According to r2SCAN+rVV10 with HSE06 band edges, trigonal GeO₂(101̄1) on top of X₁-La₂SiO₅(100) has a valence offset (film less substrate) of -1.81 eV and a conduction offset (film less substrate) of -2.62 eV.